Computed values

Within r²SCAN, Sc4Cu2In5 in P2/m is found to have an Im ε_inter at ħω = 0.5 eV of 75, an Im ε_inter at ħω = 0.75 eV of 49, an Im ε_inter at ħω = 1 eV of 34, an Im ε_inter at ħω = 1.25 eV of 24, an Im ε_inter at ħω = 1.5 eV of 21 and an Im ε_inter at ħω = 2 eV of 16. Within r²SCAN, HfCu5Al7 in No. 44 is found to have an Im ε_inter at ħω = 0.5 eV of 80, an Im ε_inter at ħω = 0.75 eV of 53, an Im ε_inter at ħω = 1 eV of 41, an Im ε_inter at ħω = 1.25 eV of 35, an Im ε_inter at ħω = 1.5 eV of 32 and an Im ε_inter at ħω = 2 eV of 30. W3Cr2 in P4/mmm was studied in r²SCAN, where its Im ε_inter at ħω = 0.5 eV equals 37, its Im ε_inter at ħω = 0.75 eV equals 51, its Im ε_inter at ħω = 1 eV equals 72, its Im ε_inter at ħω = 1.25 eV equals 47, its Im ε_inter at ħω = 1.5 eV equals 33 and its Im ε_inter at ħω = 2 eV equals 27. Ca3Zn3In8 in No. 71 was studied in r²SCAN, where its Im ε_inter at ħω = 3 eV equals 12 and its Im ε_inter at ħω = 5 eV equals 3.8. Within r²SCAN, YMg3Ag in P21/m is found to have an Im ε_inter at ħω = 0.5 eV of 95, an Im ε_inter at ħω = 0.75 eV of 74, an Im ε_inter at ħω = 1 eV of 43, an Im ε_inter at ħω = 1.25 eV of 27, an Im ε_inter at ħω = 1.5 eV of 22 and an Im ε_inter at ħω = 2 eV of 17. LaNi2SbAs in P4/nmm was studied in r²SCAN, where its Im ε_inter at ħω = 3 eV equals 9.7 and its Im ε_inter at ħω = 5 eV equals 8.1. Ag4Cl5 in No. 2 was studied in r²SCAN+rVV10, where its Im ε_inter at ħω = 0.5 eV equals 9.5, its Im ε_inter at ħω = 0.75 eV equals 3.2, its Im ε_inter at ħω = 1 eV equals 3.5, its Im ε_inter at ħω = 1.25 eV equals 2.3, its Im ε_inter at ħω = 1.5 eV equals 1.6 and its Im ε_inter at ħω = 2 eV equals 0.78. Within r²SCAN, HfNiRhZn in No. 216 is found to have an Im ε_inter at ħω = 0.5 eV of 41, an Im ε_inter at ħω = 0.75 eV of 21, an Im ε_inter at ħω = 1 eV of 33, an Im ε_inter at ħω = 1.25 eV of 20, an Im ε_inter at ħω = 1.5 eV of 15 and an Im ε_inter at ħω = 2 eV of 8.8. Within r²SCAN, CaPt3As in P4/nmm is found to have an Im ε_inter at ħω = 0.5 eV of 33, an Im ε_inter at ħω = 0.75 eV of 31, an Im ε_inter at ħω = 1 eV of 28, an Im ε_inter at ħω = 1.25 eV of 27, an Im ε_inter at ħω = 1.5 eV of 31 and an Im ε_inter at ħω = 2 eV of 24. MgNiRh2C in No. 123 was studied in r²SCAN, where its Im ε_inter at ħω = 0.5 eV equals 41, its Im ε_inter at ħω = 0.75 eV equals 49, its Im ε_inter at ħω = 1 eV equals 42, its Im ε_inter at ħω = 1.25 eV equals 44, its Im ε_inter at ħω = 1.5 eV equals 34 and its Im ε_inter at ħω = 2 eV equals 25. Within r²SCAN, Pt2TaGa in No. 194 is found to have an Im ε_inter at ħω = 3 eV of 20 and an Im ε_inter at ħω = 5 eV of 12. Li3Pd in No. 225 was studied in r²SCAN, where its Im ε_inter at ħω = 3 eV equals 6.2 and its Im ε_inter at ħω = 5 eV equals 1.7. Within r²SCAN, Zr3Cu3O in Fd-3m is found to have an Im ε_inter at ħω = 3 eV of 11 and an Im ε_inter at ħω = 5 eV of 6.3. Ho2Ni3B6 in No. 65 was studied in r²SCAN, where its Im ε_inter at ħω = 3 eV equals 12 and its Im ε_inter at ħω = 5 eV equals 6.2. Within r²SCAN, ScIn2 in Pnma is found to have an Im ε_inter at ħω = 0.5 eV of 104, an Im ε_inter at ħω = 0.75 eV of 56, an Im ε_inter at ħω = 1 eV of 36, an Im ε_inter at ħω = 1.25 eV of 28, an Im ε_inter at ħω = 1.5 eV of 22 and an Im ε_inter at ħω = 2 eV of 21. Within r²SCAN+rVV10, CaZnSb2 in No. 139 is found to have an Im ε_inter at ħω = 0.5 eV of 13, an Im ε_inter at ħω = 0.75 eV of 9.0, an Im ε_inter at ħω = 1 eV of 13, an Im ε_inter at ħω = 1.25 eV of 5.4, an Im ε_inter at ħω = 1.5 eV of 4.3 and an Im ε_inter at ħω = 2 eV of 5.3.